{"formula": "Al3IrSc3Si2", "sg": "P-62m, No. 189", "xc": "r2SCAN", "DOS at EF with SOC [per eV per atom]": 0.28, "atomization energy per atom with SOC [eV per atom]": 5.20}
{"formula": "Zn8AuIr2", "sg": "Cmmm, No. 65", "xc": "r2SCAN", "DOS at EF with SOC [per eV per atom]": 0.35}
{"formula": "alpha-Pt12Si5", "xc": "r2SCAN", "DOS at EF with SOC [per eV per atom]": 0.32, "atomization energy per atom with SOC [eV per atom]": 5.57}
{"formula": "Al2AuNi3Zr2", "sg": "P3m1, No. 156", "xc": "r2SCAN", "DOS at EF with SOC [per eV per atom]": 0.29}
{"formula": "Pt3Pd2Ti", "sg": "Cmmm, No. 65", "xc": "r2SCAN", "DOS at EF with SOC [per eV per atom]": 0.67}
{"formula": "Ga3AuBa2Ge4", "sg": "P-4m2, No. 115", "xc": "r2SCAN", "DOS at EF with SOC [per eV per atom]": 0.33}
{"formula": "InLa5Te4", "sg": "I4/m, No. 87", "xc": "r2SCAN+rVV10", "DOS at EF with SOC [per eV per atom]": 0.45}
{"formula": "InPtPu", "sg": "P-62m, No. 189", "xc": "r2SCAN", "DOS at EF with SOC [per eV per atom]": 1.00}
{"formula": "Ru3PaH", "sg": "Pm-3m, No. 221", "xc": "r2SCAN", "DOS at EF with SOC [per eV per atom]": 0.67}
{"formula": "NpAg3Br6Cl2", "sg": "C2/m, No. 12", "xc": "r2SCAN+rVV10", "DOS at EF with SOC [per eV per atom]": 0.44}
{"formula": "Sr3AuSn3", "sg": "C2/m", "xc": "r2SCAN", "DOS at EF with SOC [per eV per atom]": 0.28}
{"formula": "PtRh3Sr2As4", "sg": "P-4m2, No. 115", "xc": "r2SCAN", "DOS at EF with SOC [per eV per atom]": 0.57}
{"formula": "Ir2RhV", "sg": "Cmcm, No. 63", "xc": "r2SCAN", "DOS at EF with SOC [per eV per atom]": 0.42, "atomization energy per atom with SOC [eV per atom]": 6.18}
{"formula": "FeMnTaTi", "sg": "F-43m, No. 216", "xc": "r2SCAN", "DOS at EF with SOC [per eV per atom]": 0.20, "atomization energy per atom with SOC [eV per atom]": 5.16}
{"formula": "InRh4Hf3", "sg": "R-3m, No. 166", "xc": "r2SCAN", "DOS at EF with SOC [per eV per atom]": 0.62}
{"formula": "AlAu2CuTe4", "sg": "I-42m, No. 121", "xc": "r2SCAN+rVV10", "DOS at EF with SOC [per eV per atom]": 0.51}
{"formula": "GaAu5Pd4", "sg": "C2/m, No. 12", "xc": "r2SCAN", "DOS at EF with SOC [per eV per atom]": 0.29}
{"formula": "Cu3PtSr4", "sg": "Pmm2, No. 25", "xc": "r2SCAN", "DOS at EF with SOC [per eV per atom]": 0.44}
{"formula": "AlW2Si3", "sg": "P4mm, No. 99", "xc": "r2SCAN", "DOS at EF with SOC [per eV per atom]": 0.32, "atomization energy per atom with SOC [eV per atom]": 5.71}
{"formula": "Au5AgMg4", "sg": "P4/mmm, No. 123", "xc": "r2SCAN", "DOS at EF with SOC [per eV per atom]": 0.26}
{"formula": "Zr2ULa3N6", "sg": "C2/m, No. 12", "xc": "r2SCAN", "DOS at EF with SOC [per eV per atom]": 0.32}
{"formula": "AgPtSr3", "sg": "P21/c, No. 14", "xc": "r2SCAN", "DOS at EF with SOC [per eV per atom]": 0.53}
{"formula": "Hf2TiPd4As4", "sg": "Pm", "xc": "r2SCAN", "DOS at EF with SOC [per eV per atom]": 0.09}
{"formula": "PtCu3", "sg": "Pm-3m", "xc": "r2SCAN", "DOS at EF with SOC [per eV per atom]": 0.45, "atomization energy per atom with SOC [eV per atom]": 4.35}
{"formula": "Sc5SiTe5", "sg": "C2/m, No. 12", "xc": "r2SCAN+rVV10", "DOS at EF with SOC [per eV per atom]": 0.27}
{"formula": "SbP4O12", "sg": "C2/c", "xc": "r2SCAN", "DOS at EF with SOC [per eV per atom]": 0.15}
{"formula": "SnAlAgSc", "sg": "Pmmm, No. 47", "xc": "r2SCAN", "DOS at EF with SOC [per eV per atom]": 0.31}
{"formula": "Ni4TaTi", "sg": "P4/mmm, No. 123", "xc": "r2SCAN", "DOS at EF with SOC [per eV per atom]": 0.41, "atomization energy per atom with SOC [eV per atom]": 5.42}
{"formula": "NaAuScTe3", "sg": "Cmcm", "xc": "r2SCAN+rVV10", "DOS at EF with SOC [per eV per atom]": 0.34}
{"formula": "RaInP", "sg": "Pnma", "xc": "r2SCAN+rVV10", "DOS at EF with SOC [per eV per atom]": 0.03}
{"formula": "AuPd6Co", "sg": "P4/mmm, No. 123", "xc": "r2SCAN", "DOS at EF with SOC [per eV per atom]": 1.00}
{"formula": "IrGe4", "sg": "Ccce, No. 68", "xc": "r2SCAN", "DOS at EF with SOC [per eV per atom]": 0.22}